Calculated properties

Task: estimate the r2SCAN shifted to the HSE06 gap+SOC result for cubic Tl2BiNpO6 in Fm-3m.
Answer: refractive index at long wavelengths 2.65, electronic permittivity 7.05, refractive index at 589 nm 2.41, onset of direct absorption at 1 per μm 1.85 eV, calculated onset above band gap 0.07 eV and onset of direct absorption at 10 per μm 1.91 eV

Task: estimate the r²SCAN result for cubic MgNbRuAl in F-43m.
Answer: electron density of states mass 0.72 m_e, effective density of conduction states at 300 K 1.5e+19 per cm³, distance to the next conduction band 0.77 eV, hole mass 0.56 m_e, hole density of states mass 3.2 m_e and effective density of valence states at 300 K 1.4e+20 per cm³

Task: estimate the r2SCAN+U+rVV10 shifted to the HSE06 gap result for monoclinic Sr2MnBr6 in P21/c.
Answer: refractive index at 589 nm (along a) 1.91, refractive index at 589 nm (perpendicular to the ab plane) 1.92 and refractive index at 589 nm (along b) 1.93

Task: estimate the GGA-PBEsol result for orthorhombic Ti5Cu6Al in Immm (+1.6% biaxial strain in the (010) plane, other dimensions held).
Answer: density of states within about 0.4 eV of the Fermi level 0.942 states/eV per atom, spin polarisation near the Fermi level 8.73 %, largest spin moment on one atom 0.772 μB, energy relative to the unstrained cell 6.185 meV/atom and mean in-plane stress, positive in tension 4.384 GPa

Task: estimate the r2SCAN+U result for Sr2NiTeO6 in P21/c.
Answer: quadrupole coupling size (Ni) 0.781 MHz, highest NQR line (Ni) 0.434 MHz, field gradient Vzz (Te) 0.46 ×10²¹ V/m² and field gradient's asymmetry (Te) 0.16

Q: What does r²SCAN give for TiNb2Ir in P42/mmc?
A: The nearest neighbours (Nb–Nb) is 2.54 Å, the nearest neighbours (Ti–Ti) is 2.56 Å and the nearest neighbours (Nb–Ir) is 2.85 Å.

Q: What does r²SCAN give for monoclinic Ni3RhAs8 in P2/m?
A: The colour CIELAB (L*) is 78, the colour CIELAB (a*) is 0.00, the colour CIELAB (b*) is -3 and the colour CIELAB (C*) is 3.

Q: What does r²SCAN give for Rh2O3(II)-type Al2O3?
A: The bulk modulus is 256 GPa.
In experiments on Al2O3 (corundum, R-3c), the bulk modulus is 250 GPa.

Q: What does r2SCAN+rVV10 give for Sn(100) on HfSi(111) (FeB structure)?
A: The work of separation is 1.62 J/m², the work of adhesion (at most twice the metal's surface energy) is 1.19 J/m², the contact angle is 0 degrees and the spacing is 1.67 Å.

Q: What does r²SCAN give for tetragonal Ca2AgZn3Al4 in P-4m2?
A: The elastic constant (C11) is 109 GPa, the elastic constant (C12) is 31.3 GPa, the elastic constant (C13) is 52.8 GPa, the elastic constant (C33) is 108 GPa, the elastic constant (C44) is 37.1 GPa and the elastic constant (C66) is 36.1 GPa.

Q: What does r²SCAN give for the (1 1 0) surface plane of full-Heusler CrCo2Ge (4.0 Å film) (remark: doubtful)?
A: The density of states within about 0.2 eV of the Fermi level is 0.769 states/eV per atom, the spin polarisation near the Fermi level is 28.15 % and the largest spin moment on one atom is 3.315 μB.

Q: What does r²SCAN give for cubic LiCu3MnSe4 in P-43m?
A: The volume is 20.3 Å³ per atom.

Q: What does vdW-DF-cx give for the (001) surface of NiCu in C2/m (12.7 Å film) (remark: doubtful)?
A: The work function is 4.59 eV.

Task: estimate the r²SCAN result for tetragonal SrMg4Si2 in P42/mnm (remark: metallic, and in good metals electrons carry most of the heat).
Answer: bulk over shear modulus 1.42, longitudinal sound speed 6.24 km/s, transverse sound speed 3.76 km/s, mean sound speed 4.16 km/s, Debye temperature 438 K and minimum lattice thermal conductivity 0.96 W/(m K)

Task: estimate the r²SCAN result for rhombohedral K2Nd2IrO7 in R-3c.
Answer: rms displacement at 298 K (K, c) 0.088 Å, rms displacement at 298 K (K, perpendicular to c) 0.128 Å, rms displacement at 298 K (Nd, c) 0.071 Å, rms displacement at 298 K (Nd, perpendicular to c) 0.080 Å, rms displacement at 298 K (Ir, c) 0.076 Å and rms displacement at 298 K (Ir, perpendicular to c) 0.062 Å

Q: What does GGA-PBEsol give for WTi3N4 in Cmm2?
A: The formation energy is -1.42 eV per atom.

Task: estimate the r2SCAN+rVV10 result for Al0.53Hf0.29Si0.18O1.735 glass (remark: a learned potential made the glass; this method failed its lab check; its conductivities tend to be low).
Answer: Allen-Feldman thermal conductivity at 300 K 0.907 W/(m K) and thermal diffusivity at 300 K 0.387 mm²/s

Q: What does HSE06 give for hexagonal BaRh2 in P63/mmc?
A: The calculated band gap is 0.00 eV.
Measurements on BaRh2 (C15, Fd-3m) find a band gap of 0 eV (a metal, no gap).

Q: What does r²SCAN give for Sb-121 Mossbauer data on trigonal CoNi2Sb6 in P-31m?
A: The isomer shift against InSb (Sb) is -0.74 mm/s, the quadrupole coupling (Sb) is -8.59 mm/s, the field gradient Vzz (Sb) is 19.6 ×10²¹ V/m² and the field gradient's asymmetry (Sb) is 0.40.

Q: What does r²SCAN give for hexagonal Nb3InB2 in P63/mmc?
A: The formation energy is -0.54 eV per atom.

Task: estimate the r2SCAN+rVV10 result for monoclinic CsRb2YCl6 in P21/c.
Answer: mean Bader basin volume (Cs) 38.7 Å³, mean Bader basin volume (Rb) 28.8 Å³, mean Bader basin volume (Y) 13.9 Å³ and mean Bader basin volume (Cl) 36.8 Å³

Task: estimate the r²SCAN result for tetragonal IrAl5 in I4/mcm.
Answer: colour CIELAB (L*) 78, colour CIELAB (a*) 0.00, colour CIELAB (b*) 1 and colour CIELAB (C*) 1

Task: estimate the r²SCAN result for HgBeSe2 in Pna21.
Answer: highest polar longitudinal frequency 511 cm-1

Q: What does r2SCAN+rVV10 give for triclinic NaClO2·3H2O in P-1?
A: The field gradient Vzz (Na) is 0.46 ×10²¹ V/m², the field gradient's asymmetry (Na) is 0.90, the quadrupole coupling size (Na) is 1.16 MHz, the highest NQR line (Na) is 0.654 MHz, the field gradient Vzz (Cl) is -52.8 ×10²¹ V/m² and the field gradient's asymmetry (Cl) is 0.47.